Computed values

Crystal; Symmetry; Functional; Heat capacity at constant volume (50 K) [J/(mol K)]; Heat capacity at constant volume (100 K) [J/(mol K)]; Heat capacity at constant volume (200 K) [J/(mol K)]; Heat capacity at constant volume (298 K) [J/(mol K)]; Heat capacity at constant volume (600 K) [J/(mol K)]; Heat capacity at constant volume (1000 K) [J/(mol K)]; lab value
Al2O3; C2/m; DFT-r2SCAN; 5.5; 21.0; 55.0; 79.5; 109.5; 118.5; Al2O3 (phase not stated): heat capacity 79.5 J/(mol K) (ceramic, 99.5% purity)